Hf₂SnC MAX phase
functional: r2SCAN, at 300 K with vibrations
cell volume V (8 atoms): 139.7 Å³

ordered Al₀.₇₅Ga₀.₂₅N [I4̄2m]
functional: MACE-MPA-0 (machine-learned potential)
cell volume V: 174.5 Å³
number of atoms in the cell: 16
volume per atom: 10.91 Å³

tetragonal LaVO₄
functional: LDA
cell volume V: 347.2 Å³
number of formula units Z: 4

intermetallic WMoRu₃Ag₃ [Amm2]
functional: r2SCAN
cell volume V: 246.5 Å³
number of atoms in the cell: 16
volume per atom: 15.40 Å³

InAlPAs [Pmm2]
functional: MACE-MPA-0+D3(BJ) (machine-learned potential)
cell volume V: 96.20 Å³
number of formula units Z: 1
volume per atom: 24.05 Å³

barium ruthenium oxide BaRuO₄ [I4₁/a]
functional: MACE-MPA-0 (machine-learned potential)
remark: not the ground state
cell volume V: 422.3 Å³
number of formula units Z: 4

InGaAsBi [Cm]
functional: PBEsol
cell volume V: 476.7 Å³
number of atoms in the cell: 16

Ga₆Te₅Se [Cm]
functional: MACE-MPA-0+D3(BJ) (machine-learned potential)
cell volume V: 682.7 Å³
number of formula units Z: 2